First-principles data

We ran r2SCAN+rVV10 on Sr(111)/N-terminated Ta2N(0001) (ε-Fe2N type) and found that its work of interfacial separation per unit area is 2.08 J/m2, its Wad (capped at 2γ_metal) is 0.86 J/m2, its Young's contact angle is 0 degrees and its equilibrium interface separation deq is 1.80 angstrom.
We ran r2SCAN with HSE06 band edges on a Li_Sr center in SrLaInO4 in Pca21 (in the growth environment that most promotes this defect) and found that its formation energy with the Fermi level at midgap is 0.81 eV.
When La2PtAl3 in R-3m (at p = 2 GPa) is calculated with DFT-PBEsol, the lowest zone-center optical phonon frequency (negative if imaginary) is 87.34 1/cm.
When ZrPd12Sn3 in P4/mmm is calculated with DFT (r2SCAN), the Vzz(Zr) is 0.91 ×10²¹ V/m², the quadrupole asymmetry parameter for zirconium is 0.00, the magnitude of the Zr quadrupole coupling constant is 3.86 MHz and the position of the highest-frequency peak in the zirconium NQR spectrum is 1.16 MHz.
We ran r2SCAN+rVV10 shifted to the HSE06 gap on Rb2Ag2HfTe4 in C222 and found that its calculated onset–gap separation (E_onset − E_gap) is 0.56 eV, its direct absorption edge (α = 10 μm⁻¹) is 2.93 eV, its direct optical absorption coefficient α at λ = 589 nm is 0.00 per μm and its theoretical maximum power conversion efficiency of a 0.5 μm thick solar cell from direct absorption is 9.7 %.
When Ni2Si(001) [Pnma] deposited on ZnWO4(110) [P2/c] is calculated with r2SCAN+rVV10 (remark: this method failed a lab check: work of separation), the interface separation energy is 1.47 J/m2.
When NaRuCl6 in R-3m is calculated with r2SCAN+rVV10, the mean net atomic charge of Na from Bader analysis is 0.91 e, the mean net atomic charge of Ru from Bader analysis is 1.59 e and the mean net atomic charge of Cl from Bader analysis is -0.42 e.
We ran DFT (r2SCAN) on Pt3Ga in I4/mcm and found that its average atomic basin volume of platinum from Bader analysis is 16.6 Å³ and its average atomic basin volume of gallium from Bader analysis is 9.9 Å³.
When LaIrCu in Imma is calculated with DFT (r2SCAN), the mean formation energy of a set of vacancies is 0.98 eV.
We ran DFT-PBEsol on a (10-10)-oriented YbCdSn surface in P-62m (film 6.5 angstroms in thickness) and found that its N(E) within ~0.2 eV of EF is 2.436 states/eV per atom.
When Ca2NiIr2 in Immm is calculated with DFT (r2SCAN), the DOS at the Fermi level is 0.43 per eV per atom.
When RhGeTe4 in C2/m is calculated with r2SCAN+rVV10, the width of the hyperbolic region is 0.00 eV and the interband ε2 averaged over 800–2500 nm is 38.
We ran hybrid DFT (HSE06) on wurtzite magnesium telluride and found that its calculated band-gap energy is 3.38 eV. In the lab, MgTe (P63mc) shows a band gap of 3.49 eV (β, wurtzite, direct).
When a (110)-oriented DyZn12 surface in I4/mmm (half a plane of Zn termination above 2 Zn and 2 Zn) is calculated with DFT (r2SCAN), the surface energy is 1.32 J/m2.
When Ti6Ge2Si in P-62m is calculated with DFT (r2SCAN), the distance between the nearest titanium and silicon atoms is 2.48 angstrom and the distance between the nearest titanium and germanium atoms is 2.61 angstrom.
We ran DFT (r2SCAN) on Ru2TiSi in P4/mmm and found that its width of the hyperbolic region is 0.00 eV and its interband ε2 averaged over 800–2500 nm is 14.
We ran r2SCAN+rVV10 on scandium thiophosphate (ScPS4) in P-1 and found that its elastic stiffness C24 is -1.6 GPa, its elastic stiffness C25 is -0.4 GPa, its elastic stiffness C26 is -1.6 GPa, its elastic stiffness C34 is 2.3 GPa, its elastic stiffness C35 is 0.7 GPa and its elastic stiffness C36 is 1.0 GPa.
When a S_Cl center in Cu2Te2O5Cl2 in P-4 (S doping level: 12.5%) is calculated with DFT (r2SCAN) (remark: not the ground state), the net μ_spin per cell is 7 μ_B and the largest local spin magnetic moment μ_spin is 0.661 μ_B.
When Ge2Se5 in C2221 is calculated with r2SCAN+rVV10, the E_f is -0.23 eV atom⁻¹.
We ran r2SCAN+U shifted to the HSE06 gap on Cu5Mn2O2(PO4)4 in C2 and found that its calculated onset–gap separation (E_onset − E_gap) is 0.13 eV, its direct absorption edge (α = 10 μm⁻¹) is 2.92 eV, its direct optical absorption coefficient α at λ = 589 nm is 0.00 per μm and its theoretical maximum power conversion efficiency of a 0.5 μm thick solar cell from direct absorption is 12.0 %.
We ran r2SCAN with HSE06 band edges on a C_N center in Sr2CrN3 in P-1 (Wyckoff site 2i, x = 0.31, y = 0.92, z = 0.49) and found that its N_unpaired (q = +1) is 0.00, its N_unpaired (q = 0) is 1 and its N_unpaired (q = -1) is 0.00.
When wurtzite magnesium monosulfide is calculated with DFT (r2SCAN), the elastic stiffness C11 is 90.6 GPa, the elastic stiffness C12 is 49.6 GPa, the elastic stiffness C13 is 42.6 GPa, the elastic stiffness C33 is 87.4 GPa and the elastic stiffness C44 is 20.0 GPa.
We ran r2SCAN+rVV10 on AgAl5Te8 in P-42m (300 K) and found that its force from third-order IFCs as % of that from second-order IFCs at classical thermal displacements is 19, its four-phonon share of heat-carrying phonon scattering in per cent is 14 and its percentage contribution of tunneling to thermal conductivity is 4.
When Sr2Ni17 in R-3m is calculated with DFT (r2SCAN), the maximum ρλ over the transport axes is 15.5 ×10⁻¹⁶ Ω m² and the spin polarization of the current is 44 %.
When a-Ga2O3 on top of SiGe is calculated with DFT (r2SCAN) (remark: a learned potential made the glass; this method failed its lab check), the insulator density is 4.987 g/cm3 and the ε∞ of the gate dielectric is 3.396.
We ran r2SCAN shifted to the HSE06 gap on HfZr2Pt4Sb4 in I-42m and found that its long-wavelength index of refraction is 3.85, its electronic contribution to the dielectric constant is 14.8, its real refractive index (589 nm) is 5.29, its birefringence in the long-wavelength limit is 0.048, its Δn at 589 nm is 0.124 and its direct absorption edge (α = 1 μm⁻¹) is 1.92 eV.
We ran DFT (r2SCAN) on germanium(IV) oxide (GeO2) in Fddd and found that its Vzz(Ge) is -1.90 ×10²¹ V/m², its quadrupole asymmetry parameter for germanium is 0.69, its magnitude of the Ge quadrupole coupling constant is 9.00 MHz and its position of the highest-frequency peak in the germanium NQR spectrum is 1.44 MHz.
When In5Bi3S3 in Pmm2 is calculated with DFT (r2SCAN), the spectral reflectance at 589 nm is 37.42 %, the extinction coefficient k at 589 nm is 1.495, the real refractive index (193 nm) is 1.087 and the extinction coefficient k at 193 nm is 1.703.
We ran DFT (r2SCAN) on Ba2HfZrF12 in C222 (remark: doubtful) and found that its electron band mass is 8.38 m₀.
We ran DFT-PBEsol on Na7LiS4 in Pm and found that its mh* (harmonic average over directions) is 0.774 m₀, its modulus of rigidity (Hill average) is 16.10 GPa, its Young's modulus (Voigt–Reuss–Hill average) is 41.31 GPa, its highest phonon frequency at q = 0 for the cell used in the calculation is 315.7 1/cm, its mixing enthalpy with respect to Pnma Li2S and Pnma Na2S is 0.661 meV atom⁻¹ and its νH is 0.283.
When Cd2Mg2SeTe3 in P3m1 (strained +1.5% in shear between [1-100] and [11-20]) is calculated with DFT (r2SCAN) (remark: without LO-TO splitting), the highest optical phonon frequency at Γ is 274 1/cm.
We ran DFT (r2SCAN) on InAlO in Pm and found that its density is 5.49 g/cm3, its decomposition energy (negative if stable) is 79 meV atom⁻¹, its cohesion energy is 4.70 eV atom⁻¹ and its density of states at the Fermi level is 0.19 per eV per atom.